Simulation summary

## interface between Al(001) and K-terminated KMgF3(001) (cubic perovskite structure)
r2SCAN+rVV10 with HSE06 band edges results
remark: the interface didn't stay intact
n-type Schottky barrier: 4.21 eV

## Nb3In–AlGaN2(0001) interface
r2SCAN with HSE06 band edges results
remark: this method failed its lab check
n-type Schottky barrier: 1.19 eV
p-type Schottky barrier: 2.99 eV

## Cmcm CsCuO(100) with a Pm-3m NiAl(110) overlayer
r2SCAN+rVV10 with HSE06 band edges results
remark: this method failed a lab check: a barrier's change between two metals on one substrate
n-type Schottky barrier: 1.25 eV
p-type Schottky barrier: 0.93 eV

## Fm-3m Mg2Sn(111) with a P6/mmm AlB2(0001) overlayer
r2SCAN+rVV10 with HSE06 band edges results
remark: this method failed a lab check: a barrier's change between two metals on one substrate
n-type Schottky barrier: 0.17 eV
p-type Schottky barrier: -0.13 eV

## P21 Te2O5(001) with a P6/mmm AlB2(0001) overlayer
r2SCAN+rVV10 with HSE06 band edges results
remark: this method failed a lab check: a barrier's change between two metals on one substrate
n-type Schottky barrier: 0.32 eV
p-type Schottky barrier: 3.01 eV

## interface between Ag(001) and LaOBr(001) (matlockite structure)
r2SCAN+rVV10 with HSE06 band edges results
n-type Schottky barrier: 1.16 eV

## P212121 BeO2H2(001) with a Fm-3m TaC(100) overlayer
r2SCAN+rVV10 with HSE06 band edges results
remark: this method failed a lab check: a barrier's change between two metals on one substrate
n-type Schottky barrier: 1.57 eV
p-type Schottky barrier: 6.03 eV

## Pnma CoB(110) on P-1 Ca2V2O7(001)
r2SCAN+rVV10 with HSE06 band edges results
remark: this method failed a lab check: a barrier's change between two metals on one substrate
n-type Schottky barrier: 0.74 eV
p-type Schottky barrier: 3.77 eV